First-principles data

We ran r²SCAN+rVV10 on cubic Li2S(110)/cubic PtP2(110) and found that its ideal work of separation is 1.16 J/m², its minimum atom–atom distance between film and substrate is 2.43 Å and its interfacial dipole is -1.37 eV.